LiPtH2F8 [P-1, No. 2] by r2SCAN+rVV10 → net magnetization 0.089 T
BaSrCuGa [R3m] by r2SCAN+rVV10 → net magnetization 0.026 T, spin polarisation P(EF) 63 %